First-principles data

| Compound | Symmetry | System | Method | Longest distance from Ta to its first shell of neighbours [Å] | Strain normal to the (010) plane [%] |
|---|---|---|---|---|---|
| TaNb2Cr2Mo | Cmmm | -2.4% (010) biaxial strain | r2SCAN | 3.094 | 2.409 |